Calculated properties

Q: What does r²SCAN+rVV10 with HSE06 band edges give for Sn replacing Bi (Sn_{Bi}) in Au₃Bi₄La₃ (I-43d, no. 220)?
A: The number of unpaired electrons in the 0 charge state is 1 and the number of unpaired electrons in the -1 charge state is 0.00.

Q: What does DFT-PBEsol give for InB3Sb2As2 (Amm2) (-3% biaxial strain in the (001) plane)?
A: The lowest optical phonon frequency at Γ (imaginary shown as negative) is 34.16 cm⁻¹.